First-principles data

crystal  space group  functional  remark  result
La2NF2Br  P-6m2  DFT-LDA  -  unit cell volume (Z = 2) 238.4 Å³; volume per atom 19.86 Å³
V2CrMn  Fm-3m  r²SCAN  -  unit cell volume (16 atoms) 190.0 Å³
fluorite-type AuAl2  -  EAM (force field)  -  unit cell volume 238.5 Å³; number of atoms in the cell 12
ScCrGa2  P4/mmm  GGA-PBEsol  not the ground state  unit cell volume 62.66 Å³; number of formula units Z 1
Sr2CeO4  Pbam  HSE  -  unit cell volume 227.1 Å³; number of formula units Z 2
WV3C4  Amm2  TM  doubtful: the cell isn't fully relaxed  unit cell volume 186.8 Å³; number of atoms in the cell 16; volume per atom 11.67 Å³
zinc-blende InP  F-43m  r²SCAN  -  unit cell volume (8 atoms) 205.9 Å³; volume per atom 25.73 Å³
CaCuBN  P4/nmm  r²SCAN  -  unit cell volume (8 atoms) 97.52 Å³